Simulation summary

orthorhombic indium monosulfide (space group Pnnm)
functional: DFT (r2SCAN)
5s orbital population per In atom (occupied states): 1.1
VBM-referenced center of mass of the occupied In 5s partial DOS: -5.03 eV
5p orbital population per In atom (occupied states): 1.6
3p orbital population per S atom (occupied states): 4.6
VBM-referenced center of mass of the occupied S 3p partial DOS: -2.44 eV

orthorhombic Fr2NaAlSb2 (space group Ibam)
functional: r2SCAN+rVV10
3p orbital population per Al atom (occupied states): 2.0
5s orbital population per Sb atom (occupied states): 1.6
VBM-referenced center of mass of the occupied Sb 5s partial DOS: -8.26 eV
5p orbital population per Sb atom (occupied states): 4.3
VBM-referenced center of mass of the occupied Sb 5p partial DOS: -1.31 eV

tetragonal LaScZrIr$_{2}$ (space group I$\bar{4}$m2)
functional: DFT (r2SCAN)
4d orbital population per Zr atom (occupied states): 3.0
normalized first moment of the occupied Zr 4d projected density of states about E$_{F}$: -2.43 eV
5d orbital population per Ir atom (occupied states): 8.0
normalized first moment of the occupied Ir 5d projected density of states about E$_{F}$: -2.96 eV

tetragonal LaCuSiN (space group P4/nmm)
functional: DFT (r2SCAN)
5d orbital population per La atom (occupied states): 1.7
normalized first moment of the occupied La 5d projected density of states about E$_{F}$: -3.20 eV
4f orbital population per La atom (occupied states): 0.2
normalized first moment of the occupied La 4f projected density of states about E$_{F}$: -2.31 eV
3d orbital population per Cu atom (occupied states): 9.7
normalized first moment of the occupied Cu 3d projected density of states about E$_{F}$: -3.84 eV

Sr2Cu3Ga5 (space group Ibam)
functional: DFT (r2SCAN)
3d orbital population per Cu atom (occupied states): 9.7
normalized first moment of the occupied Cu 3d projected density of states about E$_{F}$: -3.20 eV
4s orbital population per Ga atom (occupied states): 1.3
normalized first moment of the occupied Ga 4s projected density of states about E$_{F}$: -6.17 eV
4p orbital population per Ga atom (occupied states): 2.5
normalized first moment of the occupied Ga 4p projected density of states about E$_{F}$: -2.64 eV

KCuZrTeSe2 (space group Cmcm)
functional: r2SCAN+rVV10
3p orbital population per K atom (occupied states): 6.0
VBM-referenced center of mass of the occupied K 3p partial DOS: -14.88 eV
3d orbital population per Cu atom (occupied states): 9.7
VBM-referenced center of mass of the occupied Cu 3d partial DOS: -3.06 eV
4d orbital population per Zr atom (occupied states): 2.8
5s orbital population per Te atom (occupied states): 1.8

orthorhombic YAuAs$_{2}$ (space group Cmce)
functional: DFT (r2SCAN)
4d orbital population per Y atom (occupied states): 2.1
5d orbital population per Au atom (occupied states): 9.7
normalized first moment of the occupied Au 5d projected density of states about E$_{F}$: -4.51 eV
4s orbital population per As atom (occupied states): 1.6
normalized first moment of the occupied As 4s projected density of states about E$_{F}$: -10.92 eV
4p orbital population per As atom (occupied states): 3.6

RuRhGaSi (space group F-43m)
functional: DFT (r2SCAN)
4d orbital population per Ru atom (occupied states): 7.6
normalized first moment of the occupied Ru 4d projected density of states about E$_{F}$: -3.28 eV
4d orbital population per Rh atom (occupied states): 8.4
normalized first moment of the occupied Rh 4d projected density of states about E$_{F}$: -3.93 eV
4s orbital population per Ga atom (occupied states): 1.0
normalized first moment of the occupied Ga 4s projected density of states about E$_{F}$: -8.63 eV

orthorhombic MgPd$_{6}$Ag$_{5}$ (space group Cmmm)
functional: DFT (r2SCAN)
4d orbital population per Pd atom (occupied states): 9.5
normalized first moment of the occupied Pd 4d projected density of states about E$_{F}$: -2.09 eV
4d orbital population per Ag atom (occupied states): 9.8
normalized first moment of the occupied Ag 4d projected density of states about E$_{F}$: -4.38 eV

Mn2CrS6 (space group C2/m)
functional: r2SCAN+rVV10
3d orbital population per Mn atom (occupied states): 5.2
normalized first moment of the occupied Mn 3d projected density of states about E$_{F}$: -3.47 eV
3d orbital population per Cr atom (occupied states): 4.8
normalized first moment of the occupied Cr 3d projected density of states about E$_{F}$: -2.23 eV
3p orbital population per S atom (occupied states): 4.5
normalized first moment of the occupied S 3p projected density of states about E$_{F}$: -3.01 eV

rhombohedral LaRh$_{2}$Ga (space group R$\bar{3}$m)
functional: DFT (r2SCAN)
4s orbital population per Ga atom (occupied states): 1.2
normalized first moment of the occupied Ga 4s projected density of states about E$_{F}$: -6.93 eV
4p orbital population per Ga atom (occupied states): 2.0
normalized first moment of the occupied Ga 4p projected density of states about E$_{F}$: -2.96 eV

orthorhombic Sc$_{3}$MoC$_{4}$ (space group Immm)
functional: DFT (r2SCAN)
3d orbital population per Sc atom (occupied states): 1.8
normalized first moment of the occupied Sc 3d projected density of states about E$_{F}$: -2.67 eV
4d orbital population per Mo atom (occupied states): 5.1
normalized first moment of the occupied Mo 4d projected density of states about E$_{F}$: -2.48 eV
2p orbital population per C atom (occupied states): 3.3
normalized first moment of the occupied C 2p projected density of states about E$_{F}$: -4.34 eV

MgAuZn2 (space group Cmcm)
functional: DFT (r2SCAN)
5d orbital population per Au atom (occupied states): 9.8
normalized first moment of the occupied Au 5d projected density of states about E$_{F}$: -5.39 eV
3d orbital population per Zn atom (occupied states): 10
normalized first moment of the occupied Zn 3d projected density of states about E$_{F}$: -7.60 eV

monoclinic FrIn(SO$_{4}$)$_{2}$ (space group C2/m)
functional: DFT (r2SCAN)
2p orbital population per O atom (occupied states): 4.9
VBM-referenced center of mass of the occupied O 2p partial DOS: -2.69 eV

C18H12N2O4 (space group P-1)
functional: r2SCAN+rVV10
2p orbital population per N atom (occupied states): 3.4
VBM-referenced center of mass of the occupied N 2p partial DOS: -3.04 eV

rhombohedral Cs$_{4}$Ac$_{3}$BiS$_{8}$ (space group R$\bar{3}$m)
functional: r2SCAN+rVV10
5p orbital population per Cs atom (occupied states): 5.9
VBM-referenced center of mass of the occupied Cs 5p partial DOS: -7.65 eV
6s orbital population per Bi atom (occupied states): 2.0
VBM-referenced center of mass of the occupied Bi 6s partial DOS: -9.27 eV
6p orbital population per Bi atom (occupied states): 2.1
6d orbital population per Ac atom (occupied states): 1.7

cubic La$_{3}$SiBr$_{3}$ (space group I4$_{1}$32)
functional: r2SCAN+rVV10
4p orbital population per Br atom (occupied states): 5.3
normalized first moment of the occupied Br 4p projected density of states about E$_{F}$: -5.48 eV

hexagonal Y$_{4}$InSnN$_{2}$ (space group P$\bar{6}$m2)
functional: DFT (r2SCAN)
4d orbital population per Y atom (occupied states): 1.8
normalized first moment of the occupied Y 4d projected density of states about E$_{F}$: -2.41 eV
5s orbital population per In atom (occupied states): 1.2
normalized first moment of the occupied In 5s projected density of states about E$_{F}$: -4.94 eV
5p orbital population per In atom (occupied states): 2.2
normalized first moment of the occupied In 5p projected density of states about E$_{F}$: -1.60 eV

orthorhombic Sc$_{2}$Co$_{3}$Ge$_{5}$ (space group Cmc2$_{1}$)
functional: DFT (r2SCAN)
3d orbital population per Sc atom (occupied states): 2.0
normalized first moment of the occupied Sc 3d projected density of states about E$_{F}$: -2.30 eV
3d orbital population per Co atom (occupied states): 8.0
normalized first moment of the occupied Co 3d projected density of states about E$_{F}$: -1.62 eV
4s orbital population per Ge atom (occupied states): 1.4
normalized first moment of the occupied Ge 4s projected density of states about E$_{F}$: -8.91 eV

rhombohedral zinc hexafluorogermanate (space group R$\bar{3}$)
functional: DFT (r2SCAN)
2p orbital population per F atom (occupied states): 5.6
VBM-referenced center of mass of the occupied F 2p partial DOS: -2.11 eV

Cs6H4S (space group Cmcm)
functional: r2SCAN+rVV10
5p orbital population per Cs atom (occupied states): 6.0
VBM-referenced center of mass of the occupied Cs 5p partial DOS: -8.50 eV
1s orbital population per H atom (occupied states): 1.6
VBM-referenced center of mass of the occupied H 1s partial DOS: -0.78 eV
3p orbital population per S atom (occupied states): 5.4
VBM-referenced center of mass of the occupied S 3p partial DOS: -0.25 eV

rhombohedral Zr$_{2}$CrCo$_{3}$ (space group R$\bar{3}$m)
functional: DFT (r2SCAN)
4d orbital population per Zr atom (occupied states): 3.2
normalized first moment of the occupied Zr 4d projected density of states about E$_{F}$: -2.27 eV
3d orbital population per Cr atom (occupied states): 5.2
normalized first moment of the occupied Cr 3d projected density of states about E$_{F}$: -1.70 eV
3d orbital population per Co atom (occupied states): 7.8
normalized first moment of the occupied Co 3d projected density of states about E$_{F}$: -2.33 eV

monoclinic Ca$_{2}$PuTiN$_{4}$ (space group P2/m)
functional: DFT (r2SCAN)
2p orbital population per N atom (occupied states): 4.2
normalized first moment of the occupied N 2p projected density of states about E$_{F}$: -3.08 eV

cubic Cu$_{9}$S$_{8}$ (space group Fm$\bar{3}$m)
functional: DFT (r2SCAN)
3d orbital population per Cu atom (occupied states): 9.6
normalized first moment of the occupied Cu 3d projected density of states about E$_{F}$: -2.75 eV
3p orbital population per S atom (occupied states): 4.8
normalized first moment of the occupied S 3p projected density of states about E$_{F}$: -3.77 eV

hexagonal La$_{5}$In (space group P$\bar{6}$2m)
functional: DFT (r2SCAN)
5p orbital population per In atom (occupied states): 2.0
normalized first moment of the occupied In 5p projected density of states about E$_{F}$: -1.48 eV

La12Cu5In (space group Immm)
functional: DFT (r2SCAN)
5s orbital population per In atom (occupied states): 1.2
normalized first moment of the occupied In 5s projected density of states about E$_{F}$: -5.29 eV
5p orbital population per In atom (occupied states): 2.3
normalized first moment of the occupied In 5p projected density of states about E$_{F}$: -1.22 eV

Sc2RhCuAl4 (space group Amm2)
functional: DFT (r2SCAN)
3p orbital population per Al atom (occupied states): 2.4
normalized first moment of the occupied Al 3p projected density of states about E$_{F}$: -3.06 eV

cubic ordered Cd$_{0.75}$Zn$_{0.25}$F$_{2}$ (space group Pm$\bar{3}$m)
functional: DFT (r2SCAN)
4d orbital population per Cd atom (occupied states): 10
VBM-referenced center of mass of the occupied Cd 4d partial DOS: -4.63 eV
3d orbital population per Zn atom (occupied states): 10
VBM-referenced center of mass of the occupied Zn 3d partial DOS: -3.04 eV
2p orbital population per F atom (occupied states): 5.8
VBM-referenced center of mass of the occupied F 2p partial DOS: -1.81 eV

orthorhombic Ca$_{3}$Cu$_{2}$O$_{5}$ (space group Immm)
functional: DFT (r2SCAN)
3d orbital population per Cu atom (occupied states): 9.3
VBM-referenced center of mass of the occupied Cu 3d partial DOS: -2.93 eV
2p orbital population per O atom (occupied states): 5.3
VBM-referenced center of mass of the occupied O 2p partial DOS: -2.96 eV

monoclinic C$_{11}$H$_{21}$N$_{3}$ (space group Cc)
functional: r2SCAN+rVV10
2p orbital population per C atom (occupied states): 2.8
VBM-referenced center of mass of the occupied C 2p partial DOS: -6.10 eV
1s orbital population per H atom (occupied states): 0.6
VBM-referenced center of mass of the occupied H 1s partial DOS: -6.04 eV
2p orbital population per N atom (occupied states): 3.4
VBM-referenced center of mass of the occupied N 2p partial DOS: -5.08 eV

tetragonal Rb$_{2}$MnSnO$_{4}$ (space group I$\bar{4}$)
functional: r2SCAN+U
4p orbital population per Rb atom (occupied states): 5.9
VBM-referenced center of mass of the occupied Rb 4p partial DOS: -10.79 eV
3d orbital population per Mn atom (occupied states): 5.2
VBM-referenced center of mass of the occupied Mn 3d partial DOS: -2.26 eV
5s orbital population per Sn atom (occupied states): 0.7
VBM-referenced center of mass of the occupied Sn 5s partial DOS: -6.85 eV

CsHfS3 (space group C2/c)
functional: r2SCAN+rVV10
5p orbital population per Cs atom (occupied states): 6.0
VBM-referenced center of mass of the occupied Cs 5p partial DOS: -7.86 eV
5d orbital population per Hf atom (occupied states): 2.6
3p orbital population per S atom (occupied states): 4.7
VBM-referenced center of mass of the occupied S 3p partial DOS: -2.29 eV